First-principles data

compound; space group; case; theory; result
Mg7Ag3; C2/m; -; DFT (r2SCAN); ΔEf -0.13 eV atom⁻¹
hexagonal Mg5CdO6; P-6m2; cell parameters taken from Mg5ZnO6; PBE0-1/3; "calculated Eg (direct) 4.842 eV; median of the optical transition energies 14.04 eV"